crystal	space group	method	result
MoRh6Ga	P4/mmm	HSE06 hybrid DFT	unit-cell volume 109.5 Å³; number of atoms in the cell 8
Pb3Hg2Te5	R-3m	r2SCAN meta-GGA	volume of the conventional unit cell (hexagonal axes, Z = 3) 963.9 Å³